DFT results

HSE12s run on Cs2PuO2Br4 [C2/m, monoclinic] finished: magnetic moment = 2.00 μB/formula unit
r²SCAN+rVV10 run on TeSO [P2_1, monoclinic] finished: net magnetic moment = 0.00 μB per formula unit
r²SCAN+rVV10 run on TlHfTe2 [P-3m1, trigonal] finished: magnetic moment = 0.00 μB/formula unit
r²SCAN run on YFe6Ga6 [Immm, orthorhombic] finished: net magnetic moment = 13.1 μB/formula unit
r²SCAN+rVV10 run on La4Ru2Cl [R-3m, rhombohedral] finished: magnetic moment per formula unit = 0.00 μB
r²SCANh run on Mg2RuH4 [Cmcm, orthorhombic] finished: net moment = 0.00 μB per formula unit
vdW-DF run on CoNi2Fe2 [R3m] (remark: another spin order may be lower) finished: total spin moment = 7.78 μB per formula unit
PBE+U run on CaZn3Cr4O12 [Im-3] (remark: another spin order may be lower) finished: total spin moment = 8.0 μB/formula unit
PBEsol run on BaHf(BO3)2 [R-3c, rhombohedral] finished: magnetic moment per formula unit = 0.00 μB
r²SCAN run on Li4Cu2SbAs [I-42d, tetragonal] finished: total magnetic moment = 0.00 μB/formula unit
r²SCAN+rVV10 run on KNa2Sb [Fm-3m, cubic] finished: total magnetic moment = 0.00 μB/formula unit
r²SCAN+rVV10 run on Ge3As2Se3 [P2_1, monoclinic] finished: net moment = 0.00 μB per formula unit
r²SCAN run on Ni4GaAl3 [P4/mmm] finished: total magnetic moment per formula unit = 0.00 μB
r²SCAN run on GdRu2Ge2 [I4/mmm, tetragonal] finished: total magnetic moment = 7.22 μB/formula unit
rVV10 run on TaVTi2Se8 [P-1, triclinic] (remark: another spin order may be lower) finished: magnetic moment = 1.59 μB per formula unit
PBE0 run on cubic double perovskite Ba2ScTaO6 finished: net magnetic moment = 0.00 μB per formula unit